r2SCAN+rVV10 predicts that monoclinic Bi2Y4AsS (P2/m, No. 10) has a stiffness matrix element C11 of 128 GPa, a stiffness matrix element C12 of 36.4 GPa, a stiffness matrix element C13 of 52.0 GPa, a stiffness matrix element C22 of 129 GPa, a stiffness matrix element C23 of 52.5 GPa and a stiffness matrix element C33 of 119 GPa. r2SCAN meta-GGA gives monoclinic zirconium(IV) fluoride (ZrF4) (P2_1/c, No. 14) a stiffness matrix element C11 of 149 GPa, a stiffness matrix element C12 of 98.5 GPa, a stiffness matrix element C13 of 69.4 GPa, a stiffness matrix element C22 of 142 GPa, a stiffness matrix element C23 of 76.5 GPa and a stiffness matrix element C33 of 193 GPa. r2SCAN meta-GGA predicts that orthorhombic Al3Rh4Mn (Pmmm, No. 47) has a stiffness matrix element C44 of 95.9 GPa, a stiffness matrix element C55 of 122 GPa and a stiffness matrix element C66 of 121 GPa. r2SCAN+rVV10 gives Ga3AsTe2Se (Cm) a stiffness matrix element C44 of 30.3 GPa, a stiffness matrix element C55 of 27.5 GPa, a stiffness matrix element C66 of 18.3 GPa, a stiffness matrix element C15 of -7.6 GPa, a stiffness matrix element C25 of 5.5 GPa and a stiffness matrix element C35 of -11.9 GPa.